DFT results

trigonal calcium magnesium arsenide CaMg₂As₂ (101̄1) in P3̄m1, Mg termination above As by DFT-r2SCAN => direction-averaged surface stress (tensile positive) 0.6 N/m